First-principles data

HfCo2Zn (P4/mmm) / r²SCAN / resistivity times mean free path along worst axis: 96.0 ×10⁻¹⁶ Ω m²
Y3Ta2N5O2 (I4/mmm), at 15 GPa / LC-ωPBE / calculated smallest direct gap: 6.658 eV
Zn2PtCaSi (No. 44) / r²SCAN / elastic constant (C44): 40.8 GPa / elastic constant (C55): 37.0 GPa / elastic constant (C66): 27.2 GPa
Y6CN2S2 (No. 12) / r²SCAN / elastic constant (C11): 199 GPa / elastic constant (C12): 58.3 GPa / elastic constant (C13): 64.5 GPa / elastic constant (C22): 189 GPa / elastic constant (C23): 55.6 GPa / elastic constant (C33): 208 GPa
Cu3Mg2Y (No. 194) / r²SCAN / colour CIELAB (L*): 82 / colour CIELAB (a*): 6 / colour CIELAB (b*): 12 / colour CIELAB (C*): 13
Mo3VNb (No. 63) / r²SCAN / unscreened plasma energy of free electrons: 7.07 eV / least unscreened plasma energy over polarisations: 6.37 eV / lowest plasmon: 11.26 eV / plasmonic quality −ε1/ε2 at 633 nm: 0.09 / sunlight absorbed by an opaque piece: 32 % / daylight through a 10 nm film: 14 %
CuCrS2 (R3m) / r²SCAN / elastic constant (C11): 158 GPa / elastic constant (C12): 56.5 GPa / elastic constant (C13): 68.6 GPa / elastic constant (C33): 219 GPa / elastic constant (C44): 39.4 GPa / elastic constant (C14): -6.7 GPa
Ga2PdHf2 (No. 127) / r²SCAN / states at the Fermi level per eV per atom of its element (Hf 5d): 0.58 / states at the Fermi level per eV per atom of its element (Pd 4d): 0.17 / states at the Fermi level per eV per atom of its element (Ga 4s): 0.017 / states at the Fermi level per eV per atom of its element (Ga 4p): 0.14
Ir(001) coating on MgTiO3(0001) / r²SCAN+rVV10 (remark: this method failed a lab check: a work of adhesion's change between two substrates) / work of separation: 0.97 J/m² / work of adhesion (at most twice the metal's surface energy): 0.97 J/m² / contact angle: 137 degrees
SnAlCu2Se4 (No. 121) / r²SCAN / volume: 23.8 Å³/atom
I4/mmm Na4OI2(001) covered by Ccce AuSn4(010) / r²SCAN+rVV10 with HSE06 band edges (remark: this method failed a lab check: a barrier's change between two metals on one substrate) / electron barrier: 2.54 eV / hole barrier: 1.19 eV
In2Ti3 (No. 166) / TM / calculated band gap: 0.00 eV
FeWN2 (P63/mmc) / r²SCAN / magnetisation: 0.00 T / size of the spin polarisation at Fermi level: 0.00 % / lead of parallel spins over the best other order: -39 meV per magnetic atom
Ti8ON7 (No. 225) / r²SCAN / superconducting gap: 1.3 meV / gap spread: 44 % / London penetration depth: 55 nm / coherence length: 45 nm / Sommerfeld coefficient with phonon enhancement: 24 mJ/(K² mol of formula units) / states of both spins at Fermi level: 0.38 per eV per atom
Ba2La2O5 (Pnma) / r²SCAN / calculated band gap: 2.94 eV
calcium selenogallate (No. 70), vanadium-on-Ga substitution, 32h site at (0.08, 0.3, 0.25) / r²SCAN with HSE06 band edges / zero phonon line (hole capture at charge -1): 2.10 eV / relaxation energy (hole capture at charge -1): 0.40 eV / mean phonon energy (hole capture at charge -1): 22 meV / lower bound on the Huang Rhys factor (hole capture at charge -1): 18.6 / classical barrier to nonradiative capture (hole capture at charge -1): 1.78 eV / emission peak if radiative (hole capture at charge -1): 1.69 eV
amorphous GeO2, Ir on Ge's site, mean over sites / HSE06 (remark: this method failed its lab check; a learned potential made the glass) / effective correlation energy U (charge 0): 1.55 eV / effective correlation energy U (charge -1): 0.84 eV
fluorite-type mercuric fluoride / r²SCAN / formation energy: -1.62 eV/atom [measured: formation enthalpy -422.58 kJ/mol, or -1.4599 eV/atom (298 K)]
ordered Cs0.75Na0.25Ge (No. 63) / r²SCAN / field gradient Vzz (Na): -2.05 ×10²¹ V/m² / field gradient's asymmetry (Na): 0.09 / quadrupole coupling size (Na): 5.15 MHz / highest NQR line (Na): 2.58 MHz
Ga3RhMg3 (No. 12) / r²SCAN / bulk modulus: 61 GPa
CaAu2Ge2 (I4/mmm) / r²SCAN / interband ε2 (3 eV): 18 / interband ε2 (5 eV): 6.3
Ga2AuLa (No. 63) / r²SCAN / states at the Fermi level: 0.47 per eV per atom
C15H15Hf (No. 176) / r²SCAN+rVV10 / mean Bader charge (Hf): 1.84 e / mean Bader charge (C): -0.19 e / mean Bader charge (H): 0.07 e
Cu13Ge3MoS16 (P-43n) / r²SCAN / states at the Fermi level per eV per atom of its element (Cu 3d): 0.35 / states at the Fermi level per eV per atom of its element (Ge 4s): 0.004 / states at the Fermi level per eV per atom of its element (Ge 4p): 0.026 / states at the Fermi level per eV per atom of its element (Mo 4d): 0.31 / states at the Fermi level per eV per atom of its element (S 3p): 0.28